Computed values

[r2SCAN+rVV10] SnOHBr [Pnma, no. 62]: mean atomic volume = 18.5 Å³/atom